First-principles data

| formula | space group | method | mean hole mass [mₑ] | density-of-states mass of the electrons [mₑ] | electron mass in the lightest direction [mₑ] | electron mass in the heaviest direction [mₑ] | electrons' distance to the next band at their edge [eV] | density-of-states mass of the holes [mₑ] |
|---|---|---|---|---|---|---|---|---|
| BaKSb | P-62m, No. 189 | a calculation of effective masses (r2SCAN on HSE06's structure, without spin-orbit coupling) | 0.508 | 0.372 | 0.179 | 0.611 | 0.74 | 0.932 |